First-principles data

SrPdIn2 (Cmcm) was studied in r²SCAN, where its root-mean-square displacement of Sr along one axis at 298 K equals 0.110 angstrom, its root-mean-square displacement of Pd along one axis at 298 K equals 0.102 angstrom and its root-mean-square displacement of In along one axis at 298 K equals 0.105 angstrom.
KTl2PuCl6 (P21/c) was studied in r²SCAN+U, where its convex hull distance ΔE_hull equals 22 meV per atom and its ρ equals 4.61 g cm⁻³.
Within r²SCAN, Zr3Co8Au (P3m1) is found to have a ρλ product along the least favorable axis of 17.5 ×10⁻¹⁶ Ω m² and a current spin polarization of 31 %.
Within r²SCAN+U, WCsH2F8 (#2) is found to have a conduction-band effective mass of 34.00 m_0.
Ag2Ga2S3Te (C2) (+0.75% biaxial strain in the (010) plane) was studied in HSE, where its calculated bandgap equals 1.9 eV.
Within r²SCAN, erbium disilicide (#141) is found to have an interband contribution to ε_2 at 3 eV of 13 and an interband contribution to ε_2 at 5 eV of 9.7.
Zn0.5Ga0.27Si0.17Ge0.06O1.36 glass was studied in r²SCAN+rVV10 (remark: a learned potential made the glass), where its harmonic vibrational heat capacity per unit mass at 500 K equals 0.624 J/(g K) and its harmonic vibrational heat capacity per unit mass at 600 K equals 0.648 J/(g K).
Within r²SCAN, Au2SrF8 (#82) is found to have a number of electrons in occupied 5d states per Au atom of 8.6, an occupied Au 5d band centre relative to the VBM of -2.51 eV, a number of electrons in occupied 2p states per F atom of 5.6 and an occupied F 2p band centre relative to the VBM of -2.60 eV.
Within r²SCAN+U, Ni2CuCaBa2F14 (#15) is found to have a number of electrons in occupied 2p states per F atom of 5.7 and an occupied F 2p band centre relative to the VBM of -2.84 eV.
Within r²SCAN+SOC, electrons in YAl2N3 (Cmc21) is found to have a max. power factor/τ (T = 300 K) of 3.8 ×10¹⁰ W/(m K² s), a max. power factor/τ (T = 600 K) of 11 ×10¹⁰ W/(m K² s) and a max. power factor/τ (T = 900 K) of 20 ×10¹⁰ W/(m K² s).
GaTa6Sb (#200) was studied in r²SCAN, where its C_abs/V of a small sphere in water (400–700 nm) equals 11 μm²/μm³ and its C_abs/V of a small sphere in water (700–1350 nm) equals 4.4 μm²/μm³.
SrH2SeS (P3m1) was studied in HSE06+D3(BJ), where its calculated bandgap equals 4.0 eV.
RhTbSi3 (#107) was studied in r²SCAN, where its elastic tensor component C11 equals 201 GPa, its elastic tensor component C12 equals 85.6 GPa, its elastic tensor component C13 equals 95.4 GPa, its elastic tensor component C33 equals 232 GPa, its elastic tensor component C44 equals 66.5 GPa and its elastic tensor component C66 equals 53.1 GPa.
Within r²SCAN, VCr3Na3Se8 (#166) is found to have a saturation magnetic polarisation J_s of 0.36 T and an electron spin polarisation at ε_F of 97 %.
Within r²SCAN+rVV10, C4H8Br2N4Zn (#14) is found to have an E_f of -0.2 eV atom⁻¹.
BaTe2(112) [I4/mcm] with a V3Si(100) [Pm-3n] overlayer was studied in r²SCAN+rVV10 with HSE06 band edges (remark: this method failed a lab check: a barrier's change between two metals on one substrate), where its n-type Schottky barrier equals 0.423 eV and its p-type Schottky barrier equals 0.657 eV.
Pt5Ni6Fe (#71) was studied in r²SCAN, where its E_f equals -0.1 eV atom⁻¹.
Within r²SCAN+D3(BJ), C5P4 (#161) is found to have a hole effective mass (harmonic mean over directions) of 1.356 m_0, a shear modulus (VRH average) of 4.06 GPa, an aggregate Young's modulus Y (VRH) of 10.19 GPa, a C11 of 11.28 GPa and a C12 of 6.02 GPa.
Within HSE, MnNiTe (R3m) is found to have a maximum spin magnetic moment on a single atom of 4.286 μ_B.
Within HSE, BeHgZn2Te4 (I-4) is found to have a calculated minimum direct band gap of 1.913 eV.
Within HSE06+SOC, Sn5CaSe6 (#12) is found to have a zero-doping Seebeck coefficient at 300 K in the third most conductive principal direction of -159 uV/K, a zero-doping Seebeck coefficient at 600 K in the third most conductive principal direction of -70 uV/K and a zero-doping Seebeck coefficient at 900 K in the third most conductive principal direction of -55 uV/K.
Within r²SCAN, BiSr4As (#63) (remark: without LO-TO splitting) is found to have a top zone-centre optical mode of 161 cm-1.
Within r²SCAN, BiCdS2Br (C2/m) is found to have a convex hull distance ΔE_hull of 0.0 meV per atom, a crystal binding energy relative to isolated atoms of 2.83 eV atom⁻¹, a ρ of 6.08 g cm⁻³ and a DFT+SOC formation energy of -0.651 eV atom⁻¹.
AuWTi (#164) was studied in r²SCAN, where its ρ equals 14.58 g cm⁻³, its average nearest-neighbor distance ⟨d_NN⟩ equals 2.717 angstrom, its cell parameter a equals 4.427 angstrom, its cell parameter along the c axis equals 5.752 angstrom and its average nearest-neighbor distance at the 14-coordinate W site equals 2.924 angstrom.